DFT results

formula  symmetry  system  method  remark  result
melt-quenched amorphous LaAlO3  -  Ta_La center, mean over sites  HSE06 hybrid DFT  this method missed its lab check; a learned potential made the glass  ε_vert(+1→+2) − E_VBM 2.43 eV; energy separation from the vertical +1 → +2 level up to the conduction band edge 2.84 eV; ε_vert(0→+1) − E_VBM 2.92 eV; energy separation from the vertical 0 → +1 level up to the conduction band edge 2.34 eV; ε_vert(-1→0) − E_VBM 3.54 eV; energy separation from the vertical -1 → 0 level up to the conduction band edge 1.74 eV
Sr3LaNb3O12  R3  -  r2SCAN meta-GGA  -  distance between the nearest niobium and oxygen atoms 1.86 angstrom; distance between the nearest lanthanum and oxygen atoms 2.48 angstrom; distance between the nearest strontium and oxygen atoms 2.53 angstrom
In2GaN3  P3m1  -  r2SCAN meta-GGA  -  ρ 6.640 g/cm³; mean NN distance 2.050 angstrom; unit-cell parameter a 3.428 angstrom; cell length c 16.78 angstrom; avg. NN distance at the Ga site (4 neighbors) 2.027 angstrom
Rb2NaCmBr6  Fm-3m  -  r²SCAN+rVV10  -  NV (300 K) 2.6e+20 per cm³; separation of the two highest valence bands in the VBM spin channel 0.00 eV; energy separation between the spin-up and spin-down valence-band maxima 0.16 eV
RhSnBi  F-43m  -  r2SCAN meta-GGA  -  plasma energy 5.41 eV; rms Fermi velocity ⟨v_F²⟩^(1/2) 6.70 ×10⁵ m/s; ρ0 × λ 12.0 ×10⁻¹⁶ Ω m²
Mg2Au5  C2/c  -  r2SCAN meta-GGA  -  DOS at EF with SOC 0.27 per eV per atom
Cu2WO4  P-1  -  r2SCAN meta-GGA  -  highest infrared-active longitudinal optical mode frequency 933 cm^-1
Cs2NaGdAt6  Fm-3m  -  r²SCAN+rVV10  -  magnetic moment per atom 0.7 μB per atom
TaV2Au2  I4/mmm  -  r2SCAN meta-GGA  -  plasma energy 3.41 eV; rms Fermi velocity ⟨v_F²⟩^(1/2) 3.60 ×10⁵ m/s; ρ0 × λ 16.2 ×10⁻¹⁶ Ω m²; lowest plasma frequency ωp 2.66 eV; largest intraband plasma frequency 3.73 eV; figure of merit ρλ along the optimal transport axis 13.6 ×10⁻¹⁶ Ω m²
Sr6Rh2Pd  P-31m  -  r2SCAN meta-GGA  -  calculated E_gap 0.0 eV
BaSrF4  P4/nmm  2 + 2 superlattice  GGA-PBEsol  -  ε∞ (isotropic average) 2.357; orientation-averaged phonon thermal conductivity at 300 K 4.662 W/(m K); phonon thermal conductivity perpendicular to the c-axis at 300 K 4.984 W/(m K); lattice thermal conductivity in the c direction at 300 K 4.020 W/(m K); lattice thermal conductivity (κxx + κyy + κzz)/3 at 300 K with one isotope per element 4.669 W/(m K); direction-averaged n(0) 1.535
titanium(10-11)/1L-SnSe contact  -  -  r²SCAN+rVV10  the sheet didn't stay whole  unrelaxed separation energy per unit area 4.265 J/m²; work function Φ of the contact 4.058 eV; vacuum level with the sheet relative to that without it 0.159 eV
KH3PO3F  P2_1/c  holes in the valence band  HSE06+SOC  The holes are so heavy that they may hop rather than move in bands, which the calculation assumes  thermopower at 600 K for a doping level of 1e+18 cm⁻³ 774 uV/K; thermopower at 600 K for a doping level of 1e+19 cm⁻³ 575 uV/K; thermopower at 600 K for a doping level of 1e+20 cm⁻³ 376 uV/K; thermopower at 600 K for a doping level of 1e+21 cm⁻³ 171 uV/K
CdZn11W12O48  C2  -  r²SCANh  -  magnetic moment per atom 0.0 μB per atom
GaS  R-3m  As on S's site  r²SCAN+rVV10 with HSE06 band edges  -  acceptor level (0/-) above Ev 0.38 eV; acceptor level (0/-) below Ec 2.04 eV
Ti2Nb3Pd  P-1  -  r2SCAN meta-GGA  -  Ti 3d contribution to N(EF) in states per eV per Ti atom 1.04; Nb 4d contribution to N(EF) in states per eV per Nb atom 0.74; Pd 4d contribution to N(EF) in states per eV per Pd atom 0.27